## Sr2WMoO6 (space group P21/c)
r2SCAN+U shifted to the HSE06 gap results
static refractive index n(0): 2.38
electronic dielectric constant: 5.66
real refractive index (589 nm): 2.74
birefringence Δn at long wavelengths: 0.169
birefringence Δn at 589 nm: 0.634
direct absorption onset at α = 1 μm⁻¹: 1.99 eV

## tetragonal Al$_2$Ba$_2$O$_5$ (space group P4/mmm), at 5 GPa
PBEsol results
electron band mass: 0.62 m_e

## monoclinic AlBa$_2$Se$_4$ (space group P2$_1$/m)
r2SCAN+rVV10 results
remark: has imaginary modes; without LO-TO splitting
top zone-centre optical mode: 391 cm^-1

## cubic MgRh$_2$Se$_4$ (space group Fd-3m)
r²SCAN results
electron occupation of the 4d subshell per rhodium atom: 7.9
mean energy of the filled rhodium 4d states measured from the valence band edge: -2.21 eV
electron occupation of the 4p subshell per selenium atom: 4.6
mean energy of the filled selenium 4p states measured from the valence band edge: -3.11 eV

## monoclinic Bi$_2$GeO$_5$ (space group Cm)
r²SCAN results
electron effective mass m$_n$* (density of states): 0.58 m_e
effective conduction band density of states (300 K): 1.1e+19 cm^-3
energy separation to the next conduction band: 1.64 eV
m$_h$*: 2.7 m_e
density of states effective mass of holes: 3.3 m_e
300 K effective density of valence-band states N$_V$: 1.5e+20 cm^-3

## rhombohedral InMg$_2$NbO$_6$ (space group R3)
r²SCAN results
energy above the convex hull: 26 meV/atom
cohesive energy E$_c$: 5.62 eV atom⁻¹
density: 5.22 g/cm³

## CdI2-type Te$_2$Ti
HSE06 results
net magnetization: 0.0 μB per atom

## orthorhombic CoRu$_6$V$_5$ (space group Cmmm)
r²SCAN results
product of resistivity and electron mean free path along the least favourable axis: 16.6 ×10⁻¹⁶ Ω m²
charge-current spin polarization P$_j$: -32 %